Simulation summary

Calculations on Mo₅PtV₆ [Immm, orthorhombic] with r2SCAN meta-GGA yield an E_above_hull of 4 meV/atom, an atomization energy per atom of 5.41 eV atom⁻¹, a total density of states (TDOS) at E_F of 0.49 per eV per atom, a Sommerfeld parameter γ from the bare DOS at E_F of 13.8 mJ/(mol K²), a theoretical density of 9.53 g/cc and a formation energy per atom including spin-orbit coupling of -0.252 eV atom⁻¹.
With r²SCAN+rVV10, we obtain for Ge3F8 [P21/c] a molar heat capacity at constant volume at 50 K of 52 J/(mol K), a molar heat capacity at constant volume at 100 K of 117 J/(mol K), a molar heat capacity at constant volume at 200 K of 195 J/(mol K), a molar heat capacity at constant volume at 298 K of 230 J/(mol K), a molar heat capacity at constant volume at 600 K of 262 J/(mol K) and a molar heat capacity at constant volume at 1000 K of 270 J/(mol K).
With r²SCAN+U, we obtain for mullite-type Mn₂O₅Y a 50 K vibrational entropy of 4.0 J/(mol K), a 100 K vibrational entropy of 23.2 J/(mol K), a 200 K vibrational entropy of 76.0 J/(mol K), a 298 K vibrational entropy of 128.0 J/(mol K), a 600 K vibrational entropy of 244.8 J/(mol K) and a 1000 K vibrational entropy of 341.6 J/(mol K).
With PBEsol+DMFT, we obtain for AlMn₂Ta [Fm-3m, cubic] a Sommerfeld parameter γ of 28.984 mJ/(mol K²).
With r2SCAN meta-GGA, we obtain for GaMn₃Zr₂ [P6₃/mmc, hexagonal] an E_above_hull of 5 meV/atom, an atomization energy per atom of 4.31 eV atom⁻¹, a total density of states (TDOS) at E_F of 0.75 per eV per atom, a Sommerfeld parameter γ from the bare DOS at E_F of 10.68 mJ/(mol K²) and a theoretical density of 6.79 g/cc.
Experimentally, CoSbS (Pmn21) has a density of 6.87 g/cm³ (marcasite type, 298 K, ordered, mineral costibite, X-ray density). Calculations on costibite (cobalt antimony sulfide) (CoSbS) with r2SCAN meta-GGA yield an E_above_hull of 10 meV/atom, an atomization energy per atom of 3.77 eV atom⁻¹, a total density of states (TDOS) at E_F of 0.04 per eV per atom, a Sommerfeld parameter γ from the bare DOS at E_F of 0.30 mJ/(mol K²), a theoretical density of 6.92 g/cc and a formation energy per atom including spin-orbit coupling of -0.358 eV atom⁻¹.
With r2SCAN meta-GGA, we obtain for NbNi7Pt4 [P-1] an E_above_hull of 84 meV/atom, an atomization energy per atom of 5.34 eV atom⁻¹, a total density of states (TDOS) at E_F of 0.86 per eV per atom, a Sommerfeld parameter γ from the bare DOS at E_F of 24.2 mJ/(mol K²), a theoretical density of 13.85 g/cc and a formation energy per atom including spin-orbit coupling of -0.188 eV atom⁻¹.
Calculations on AuK₃Se₂ [R-3c, rhombohedral] with r²SCAN+rVV10 yield a 50 K vibrational entropy of 51.0 J/(mol K), a 100 K vibrational entropy of 120.6 J/(mol K), a 200 K vibrational entropy of 212.4 J/(mol K), a 298 K vibrational entropy of 269.4 J/(mol K), a 600 K vibrational entropy of 372.6 J/(mol K) and a 1000 K vibrational entropy of 448.8 J/(mol K).
With r2SCAN meta-GGA, we obtain for Rh₅Sn₂Y [Immm, orthorhombic] an E_above_hull of 136 meV/atom, an atomization energy per atom of 5.17 eV atom⁻¹, a total density of states (TDOS) at E_F of 0.87 per eV per atom, a Sommerfeld parameter γ from the bare DOS at E_F of 16.32 mJ/(mol K²), a theoretical density of 9.64 g/cc and a formation energy per atom including spin-orbit coupling of -0.435 eV atom⁻¹.
With r2SCAN meta-GGA, we obtain for SrPdCuAl5 [Imm2] an E_above_hull of 0.0 meV/atom, an atomization energy per atom of 3.96 eV atom⁻¹, a total density of states (TDOS) at E_F of 0.25 per eV per atom, a Sommerfeld parameter γ from the bare DOS at E_F of 4.80 mJ/(mol K²) and a theoretical density of 4.43 g/cc.
With r2SCAN meta-GGA, we obtain for NASICON-type rubidium zirconium phosphate (RbZr2(PO4)3) a 50 K vibrational entropy of 36 J/(mol K), a 100 K vibrational entropy of 104 J/(mol K), a 200 K vibrational entropy of 234 J/(mol K), a 298 K vibrational entropy of 342 J/(mol K), a 600 K vibrational entropy of 587 J/(mol K) and a 1000 K vibrational entropy of 796 J/(mol K).
Calculations on AsCCo₂Cr₄ [P-3m1, trigonal] (constrained to the Cr₄Zn₂CAs lattice) with PBEsol+DMFT yield a Sommerfeld parameter γ of 52.688 mJ/(mol K²).
Calculations on InMgY [P-62m, hexagonal] with r2SCAN meta-GGA yield a 50 K vibrational entropy of 12.6 J/(mol K), a 100 K vibrational entropy of 39.9 J/(mol K), a 200 K vibrational entropy of 82.2 J/(mol K), a 298 K vibrational entropy of 109.8 J/(mol K), a 600 K vibrational entropy of 160.8 J/(mol K) and a 1000 K vibrational entropy of 198.9 J/(mol K).
With r²SCAN+rVV10, we obtain for InOSr₃ [C2/c, monoclinic] an E_above_hull of 114 meV/atom, an atomization energy per atom of 3.65 eV atom⁻¹, a total density of states (TDOS) at E_F of 0.35 per eV per atom, a Sommerfeld parameter γ from the bare DOS at E_F of 4.10 mJ/(mol K²) and a theoretical density of 4.11 g/cc.
Calculations on BaNb₇O₉ [P4/mmm, tetragonal] with r2SCAN meta-GGA yield a mass-specific heat capacity at 300 K of 0.373 kJ/(kg K) and an electronic heat capacity of 3 J/(mol K).
Calculations on LaSn [Cmcm] with r2SCAN meta-GGA yield an E_above_hull of 0.0 meV/atom, an atomization energy per atom of 4.52 eV atom⁻¹, a total density of states (TDOS) at E_F of 0.72 per eV per atom, a Sommerfeld parameter γ from the bare DOS at E_F of 3.42 mJ/(mol K²), a theoretical density of 6.63 g/cc and a formation energy per atom including spin-orbit coupling of -0.923 eV atom⁻¹.
With r2SCAN meta-GGA, we obtain for Al₄PtRu₃ [R-3m, rhombohedral] an E_above_hull of 0.0 meV/atom, an atomization energy per atom of 5.77 eV atom⁻¹, a total density of states (TDOS) at E_F of 0.27 per eV per atom, a Sommerfeld parameter γ from the bare DOS at E_F of 5.12 mJ/(mol K²), a theoretical density of 9.41 g/cc and a formation energy per atom including spin-orbit coupling of -0.898 eV atom⁻¹.
With r2SCAN meta-GGA, we obtain for pyrochlore Y2Hf2O7 [Fd-3m] a 50 K vibrational entropy of 22 J/(mol K), a 100 K vibrational entropy of 73 J/(mol K), a 200 K vibrational entropy of 170 J/(mol K), a 298 K vibrational entropy of 250 J/(mol K), a 600 K vibrational entropy of 418 J/(mol K) and a 1000 K vibrational entropy of 552 J/(mol K).
With PBEsol, harmonic, at constant volume, we obtain for Zr5C4N [R-3m] a constant-volume heat capacity at 298 K (PBEsol, harmonic approximation) of 188 J/(mol K).
Calculations on Ba₅Sn₂ [Ibam, orthorhombic] with r2SCAN meta-GGA yield an E_above_hull of 61 meV/atom, an atomization energy per atom of 2.98 eV atom⁻¹, a total density of states (TDOS) at E_F of 0.17 per eV per atom, a Sommerfeld parameter γ from the bare DOS at E_F of 2.87 mJ/(mol K²), a theoretical density of 4.94 g/cc and a formation energy per atom including spin-orbit coupling of -0.600 eV atom⁻¹.
With r²SCAN+U, we obtain for Co₂F₆Fe [P4₂/mnm, tetragonal] a molar heat capacity at constant volume at 50 K of 32.4 J/(mol K), a molar heat capacity at constant volume at 100 K of 91.8 J/(mol K), a molar heat capacity at constant volume at 200 K of 163.8 J/(mol K), a molar heat capacity at constant volume at 298 K of 192.6 J/(mol K), a molar heat capacity at constant volume at 600 K of 215.1 J/(mol K) and a molar heat capacity at constant volume at 1000 K of 221.4 J/(mol K).
Calculations on AsB₂P [I-42d, tetragonal] with PET-OMAD-S (machine-learned potential) yield a frequency of the lowest Γ-point optical mode (negative values denote imaginary frequencies) of 196.0 cm⁻¹, a coefficient of linear expansion at 300 K averaged over the three principal axes of 3.175 ppm/K, a basal-plane linear expansion coefficient α_⊥ at 300 K of 3.284 ppm/K, a c-axis coefficient of thermal expansion (CTE) at 300 K of 2.955 ppm/K, an average Grüneisen parameter at 300 K of 0.638 and a C_p(300 K) of 65.44 J/(mol K).
With r²SCAN+U, we obtain for Cl₅F₄Pu₄ [I4/m, tetragonal] an E_above_hull of 0.0 meV/atom, a total density of states (TDOS) at E_F of 0.86 per eV per atom, a Sommerfeld parameter γ from the bare DOS at E_F of 26.3 mJ/(mol K²), a theoretical density of 7.89 g/cc and a DOS at E_F with SOC of 0.89 per eV per atom.
Calculations on Ga₅Sr₂Zn₃ [Ibam, orthorhombic] with r2SCAN meta-GGA yield an E_above_hull of 5 meV/atom, an atomization energy per atom of 2.65 eV atom⁻¹, a total density of states (TDOS) at E_F of 0.30 per eV per atom, a Sommerfeld parameter γ from the bare DOS at E_F of 7.0 mJ/(mol K²) and a theoretical density of 5.91 g/cc.